Compound; Space group; Method; Cell volume (Z = 1) [Å³]
NaNiO6I; P312; HSE06; 110.4